Computed values

Within DFT-r2SCAN, HfSn2Zr3 [P-4m2] is found to have a convex hull distance ΔE_hull of 61 meV per atom, a cohesive energy (E_coh) of 5.48 eV/atom, an electronic DOS g(E_F) of 0.66 per eV per atom, an unenhanced Sommerfeld coefficient γ of 9.36 mJ/(mol K²), a mass density of 8.34 g/cc and a ΔH_f (incl. SOC) of -0.488 eV/atom.